DFT results

compound, space group, case, theory, result
KAlAs2O7, P-1, at 600 K, DFT-r2SCAN, lattice thermal conductivity κ_L of an individual 100 nm crystallite along the a axis 1.4 W/(m·K); intragranular κ_lat along the b axis (grain size 100 nm) 1.5 W/(m·K); lattice thermal conductivity along the c axis within a single 100 nm grain 1.3 W/(m·K)
NaAlO2, Pna21, at 300 K, DFT-r2SCAN, lattice thermal conductivity κ_L of an individual 100 nm crystallite along the a axis 4.8 W/(m·K); intragranular κ_lat along the b axis (grain size 100 nm) 6.6 W/(m·K); lattice thermal conductivity along the c axis within a single 100 nm grain 5.2 W/(m·K)
Sr3Ta2O8, C2/c, at 600 K, DFT-r2SCAN, lattice thermal conductivity κ_L of an individual 100 nm crystallite along the a axis 1.7 W/(m·K); intragranular κ_lat along the b axis (grain size 100 nm) 1.6 W/(m·K); lattice thermal conductivity along the c axis within a single 100 nm grain 2.1 W/(m·K)
Tb3ONSe2, C2/m, at 600 K, DFT-r2SCAN, lattice thermal conductivity κ_L of an individual 100 nm crystallite along the a axis 1.4 W/(m·K); intragranular κ_lat along the b axis (grain size 100 nm) 2.5 W/(m·K); lattice thermal conductivity along the c axis within a single 100 nm grain 1.2 W/(m·K)
ordered Ba0.5Ca0.5CO3, P21/m, for T = 300 K, DFT-r2SCAN, lattice thermal conductivity κ_L of an individual 100 nm crystallite along the a axis 1.2 W/(m·K)
CaTi2O5, Pmmn, for T = 600 K, DFT-r2SCAN, lattice thermal conductivity κ_L of an individual 100 nm crystallite along the a axis 4.3 W/(m·K); intragranular κ_lat along the b axis (grain size 100 nm) 2.7 W/(m·K); lattice thermal conductivity along the c axis within a single 100 nm grain 2.2 W/(m·K)
PbFeP2O7, P21/c, for T = 300 K, r2SCAN+U, lattice thermal conductivity κ_L of an individual 100 nm crystallite along the a axis 0.93 W/(m·K); intragranular κ_lat along the b axis (grain size 100 nm) 1.3 W/(m·K); lattice thermal conductivity along the c axis within a single 100 nm grain 0.86 W/(m·K)
Y4CoCr3O12, P-1, for T = 300 K, r2SCAN+U, lattice thermal conductivity κ_L of an individual 100 nm crystallite along the a axis 5.7 W/(m·K); intragranular κ_lat along the b axis (grain size 100 nm) 5.7 W/(m·K); lattice thermal conductivity along the c axis within a single 100 nm grain 6.0 W/(m·K)
ordered Cd0.5Zn0.5GeAs2, I-4, for T = 600 K, DFT-r2SCAN, lattice thermal conductivity κ_L of an individual 100 nm crystallite along the a axis 2.5 W/(m·K); intragranular κ_lat along the b axis (grain size 100 nm) 2.5 W/(m·K); lattice thermal conductivity along the c axis within a single 100 nm grain 2.3 W/(m·K)
AgZn2AlS4, I-42m, for T = 300 K, DFT-r2SCAN, lattice thermal conductivity κ_L of an individual 100 nm crystallite along the a axis 2.4 W/(m·K); intragranular κ_lat along the b axis (grain size 100 nm) 2.4 W/(m·K); lattice thermal conductivity along the c axis within a single 100 nm grain 1.8 W/(m·K)
Cs3AlGe2O7, C2/c, for T = 300 K, DFT-r2SCAN, lattice thermal conductivity κ_L of an individual 100 nm crystallite along the a axis 0.91 W/(m·K); intragranular κ_lat along the b axis (grain size 100 nm) 0.46 W/(m·K); lattice thermal conductivity along the c axis within a single 100 nm grain 1.4 W/(m·K)